Within GGA-PBE, CsFeO$_2$ [P4$_1$2$_1$2, No. 92] is found to have a unit cell volume of 302.9 Å³, a number of atoms in the cell of 16 and a volume per atom of 18.93 Å³. V5Zn [Cmmm] was studied in r²SCAN, where its unit cell volume (Z = 2) equals 159.8 Å³ and its volume per atom equals 13.31 Å³. Within r²SCAN, NiHf2N2 [I4/mmm] is found to have a unit cell volume of 116.8 Å³, a number of atoms in the cell of 10 and a volume per atom of 11.68 Å³. NbMoN$_2$ [P-6m2, No. 187] was studied in GGA-PBEsol, where its unit cell volume equals 40.55 Å³ and its number of formula units Z equals 1. Within r²SCAN, Mg$_3$Sc$_2$O$_6$ [R3m, No. 160] is found to have a unit cell volume (hexagonal axes) of 401.3 Å³ and a number of formula units Z of 3. Sc$_3$Ru$_2$Ir [P-3m1, No. 164] was studied in r²SCAN, where its unit cell volume equals 196.0 Å³ and its number of formula units Z equals 2. Within SCAN, beta-Ti$_3$Au is found to have a unit cell volume of 129.0 Å³, a number of atoms in the cell of 8 and a volume per atom of 16.12 Å³. AgCu [P4/nmm] was studied in LDA, where its unit cell volume equals 53.97 Å³, its number of atoms in the cell equals 4 and its volume per atom equals 13.49 Å³. Within r²SCAN, α-Ti [P6$_3$/mmc, No. 194] is found to have a unit cell volume of 34.60 Å³, a number of atoms in the cell of 2 and a volume per atom of 17.30 Å³. Within rev-vdW-DF2, Ga$_3$AlBSb$_5$ [Imm2, No. 44] is found to have a unit cell volume of 554.7 Å³, a number of formula units Z of 2 and a volume per atom of 27.73 Å³. W [Im-3m] was studied in revPBE, where its unit cell volume equals 32.63 Å³ and its number of atoms in the cell equals 2. Within GGA-PBEsol, MgCd$_5$Pt$_4$Au$_2$ [I4/mmm, No. 139] is found to have a unit cell volume of 406.6 Å³ and a number of formula units Z of 2. Within GGA-PBE, KAgSe [P4/nmm, No. 129] is found to have a unit cell volume of 161.4 Å³, a number of atoms in the cell of 6 and a volume per atom of 26.90 Å³. Within optPBE-vdW, RuCuNiAl$_3$ [P3m1, No. 156] is found to have a unit cell volume of 78.71 Å³ and a number of atoms in the cell of 6. V7Mo [P4/mmm] was studied in AM05, where its unit cell volume equals 106.5 Å³, its number of formula units Z equals 1 and its volume per atom equals 13.32 Å³. Na3PuS4 [P2/c] was studied in r²SCAN, where its unit cell volume (16 atoms) equals 362.6 Å³. Within GGA-PBEsol, Fe$_2$Co$_3$Zn [P-3m1, No. 164] is found to have a unit cell volume (Z = 2) of 132.1 Å³. ordered In$_{0.375}$Ga$_{0.125}$Al$_{0.5}$Sb$_{0.375}$As$_{0.625}$ [Pm, No. 6] was studied in vdW-DF2, where its unit cell volume (16 atoms) equals 486.5 Å³ and its volume per atom equals 30.41 Å³. Rh$_3$Ir [Pm-3m, No. 221] was studied in r²SCAN, where its unit cell volume (4 atoms) equals 55.32 Å³. Within r²SCAN, Ca2Pd6B [P4/mmm] is found to have a unit cell volume of 144.8 Å³ and a number of atoms in the cell of 9. Sc3GaN4 [P4/mmm] was studied in PBE+D3(BJ)-ATM, where its unit cell volume equals 87.14 Å³ and its number of formula units Z equals 1. Ta$_{14}$Al [P4$_2$/mnm, No. 136] was studied in r²SCAN, where its unit cell volume (30 atoms) equals 545.4 Å³. Within MACE-MPA-0 (machine-learned potential), Zr$_4$Mo$_7$Ge$_6$ [Im-3m, No. 229] is found to have a unit cell volume of 588.6 Å³, a number of formula units Z of 2 and a volume per atom of 17.31 Å³. Within EAM (force field), CaF2-type PtAl$_2$ is found to have a unit cell volume of 202.8 Å³, a number of atoms in the cell of 12 and a volume per atom of 16.90 Å³. Within MACE-MPA-0 (machine-learned potential), YMn2Co2 [I4/mmm, no. 139] (remark: not the ground state) is found to have a unit cell volume of 155.4 Å³, a number of formula units Z of 2 and a volume per atom of 15.54 Å³. Ga$_5$PN$_3$Sb [Imm2, No. 44] was studied in HSE06, where its unit cell volume equals 315.2 Å³, its number of formula units Z equals 2 and its volume per atom equals 15.76 Å³. Within rev-vdW-DF2, CoMoS$_2$Se$_2$ [Cm, No. 8] is found to have a unit cell volume (Z = 2) of 217.8 Å³. Fe4Al3Si [P4/mmm] was studied in r²SCAN, where its unit cell volume equals 94.88 Å³, its number of atoms in the cell equals 8 and its volume per atom equals 11.86 Å³. Within TPSS, rock-salt YbSe [Fm-3m] is found to have a unit cell volume (8 atoms) of 204.4 Å³ and a volume per atom of 25.55 Å³. Al2O2Se [I4/mmm] was studied in GGA-PBE, where its unit cell volume equals 126.5 Å³ and its number of formula units Z equals 2. In$_5$Ga$_2$N$_3$As$_4$ [R3m, No. 160] was studied in r²SCAN, where its unit cell volume (hexagonal axes) equals 886.4 Å³ and its number of formula units Z equals 3. Within r²SCAN, La2Co3CuAs4 [P-4m2] is found to have a unit cell volume of 171.9 Å³, a number of formula units Z of 1 and a volume per atom of 17.19 Å³.